Simulation summary

Bi$_3$AlO$_6$ in R3 by DFT-PBE => volume of the conventional unit cell (hexagonal axes) 439.5 Å³, number of atoms in the cell 30
titanium in Im$\bar{3}$m by DFT-PBE => volume of the unit cell 34.51 Å³, number of atoms in the cell 2, volume per atom 17.25 Å³
Ni$_2$Rh$_3$Pt$_8$ in P$\bar{1}$ by DFT-r2SCAN => conventional cell volume 187.2 Å³, number of formula units Z 1, volume per atom 14.40 Å³
ZrSi$_2$N$_4$ in I$\bar{4}$ by DFT-r2SCAN => cell volume 165.1 Å³, number of formula units Z 2